Calculated properties

* ordered Mg₀.₅Zn₀.₅Se (space group No. 122), selenium-site fluorine: HSE06 trap level Et − Ev (+/-) 2.44 eV, trap depth Ec − Et (+/-) 0.62 eV
* MgBH₅ (space group No. 15): GLLB-SC harmonic mean of the directional hole effective masses 1.732 mₑ
* MnO₃Cl (space group No. 36): rVV10 average volume per atom 17 Å3/atom
* I4/mcm ditungsten boride (101) on an I-42m Cu₂CdGeTe₄ (110) substrate: r2SCAN+rVV10 (remark: this method failed a lab check: work of separation) work of separation per unit area 2.68 J/m²
* K₂HoWO₈P (space group No. 73): HSE06 (remark: 4f levels left out) calculated bandgap energy 6.2 eV
* platinum indium fluoride (PtInF₆) (space group No. 2): r2SCAN shifted to the HSE06 gap refractive index n for 589 nm light polarised at 49° to the c axis 1.68, index of refraction at 35° to the b-axis for a wavelength of 589 nm 1.69, refractive index n for 589 nm light polarised at 57° to the c axis 1.75
* ordered Ta₀.₅Nb₀.₅O₂ (space group No. 12): r2SCAN lattice thermal conductivity along the most conductive direction at 300 K (BTE, r2SCAN) 14.79 W/m·K
* thallium silver cadmium chloride (TlAg₂CdCl₈) (space group No. 10): r2SCAN+rVV10 conduction-band effective mass 4.70 mₑ
* indium aluminum phosphide (InAl₂P₃) (space group No. 9), holes: HSE06+SOC thermopower S with 1e+18 carriers/cm³ at 300 K 550 μV/K, thermopower S with 1e+19 carriers/cm³ at 300 K 355 μV/K, thermopower S with 1e+20 carriers/cm³ at 300 K 181 μV/K, thermopower S with 1e+21 carriers/cm³ at 300 K 62 μV/K
* gold tin phosphide (Au₃SnP₇) (space group No. 11), vacant phosphorus site, site 2e at 0.26 0.25 0.71: r2SCAN with HSE06 band edges (remark: further charges may be stable) trap level Et − Ev (0/-) 0.13 eV, trap depth Ec − Et (0/-) 0.34 eV, trap level Et − Ev (-/2-) 0.15 eV, trap depth Ec − Et (-/2-) 0.32 eV, trap level Et − Ev (2-/3-) 0.34 eV, trap depth Ec − Et (2-/3-) 0.14 eV
* LaSc2Ni (space group P4/mmm): HSE06 lowest zone-centre optic mode frequency (negative when imaginary) 82.53 cm-1
* Y8PtTe4Se3 (space group R-3m): r2SCAN+rVV10 D(EF) with spin-orbit interaction 0.28 per eV per atom
* copper aluminum selenide (CuAl₅Se₈) (space group No. 216): r2SCAN electron effective mass mn* (density of states) 0.17 mₑ, effective density of states in the conduction band at 300 K 1.8e+18 cm⁻³, gap to the next-higher conduction band 0.13 eV, valence-band hole effective mass 1.1 mₑ, density-of-states mass md* for holes 6.5 mₑ, 300 K effective density of valence-band states NV 4.2e+20 cm⁻³
* HfNbMo₂ intermetallic (space group No. 123): r2SCAN principal EFG component Vzz at the Hf site -0.56 ×10²¹ V/m², η of the EFG at Hf 0.00, magnitude of CQ(Hf) 45.6 MHz, maximum hafnium nuclear quadrupole resonance (NQR) frequency 9.78 MHz, principal EFG component Vzz at the Nb site 0.16 ×10²¹ V/m², η of the EFG at Nb 0.00
* CsMo3Se3 (space group P63/m): r2SCAN+rVV10 C_abs/V of a small sphere in water (400–700 nm) 5.6 μm²/μm³, C_abs/V of a small sphere in water (700–1350 nm) 1.0 μm²/μm³
* NiTl₂GeO₆ (space group No. 12): r2SCAN+U energy above hull (E_hull) 53 meV/atom, calculated density 9.45 g/cm^3, formation enthalpy with spin-orbit coupling -1.209 eV/atom
* Ba₄InSn₃ intermetallic (space group No. 25): r2SCAN incompressibility 29 GPa
* AuCu on amorphous SiO2: r2SCAN (remark: a learned potential made the glass) effective gate work function φm,eff 4.50 eV, work function of the metal surface exposed by separating the interface 4.75 eV, unrelaxed interfacial separation energy per unit area 0.181 J/m²
* Sc₄Ir₃Ag intermetallic (space group No. 166): r2SCAN C_abs/V of a small sphere in water (400–700 nm) 23 μm²/μm³, C_abs/V of a small sphere in water (700–1350 nm) 4.4 μm²/μm³
* ScRbP₂S₇ (space group No. 5): r2SCAN+rVV10 average Bader volume per Rb atom 28.9 Å3, average Bader volume per Sc atom 10.2 Å3, average Bader volume per P atom 10.1 Å3, average Bader volume per S atom 30.3 Å3
* TiAlSbO₆ (space group No. 102): HSE06 calculated smallest valence-to-conduction band separation at the same k-point 3.36 eV, calculated SOC-corrected band gap 3.36 eV
* Mg2Ni3Sn3 (space group P63/mcm): r2SCAN ε2^inter(3 eV) 14, ε2^inter(5 eV) 7.0
* rubidium manganese oxide (Rb₂Mn₃O₄) (space group No. 15): r2SCAN+SOC magnetocrystalline anisotropy energy 0.010 meV per magnetic atom
* scandium indium phosphide (Sc₂InP) (space group No. 166): TPSS density of states within about 0.2 eV of the Fermi energy 0.530 states/eV per atom, average electron speed at the Fermi level 4.530 10⁵ m/s